First-principles data

With r2SCAN, we obtain for MnCo₂Ir (P4mm) a magnetic moment of 4.07 μB per formula unit.
Calculations on LaTiOsO₆ (P312) with r2SCAN yield a magnetic moment of 0.00 μB per formula unit.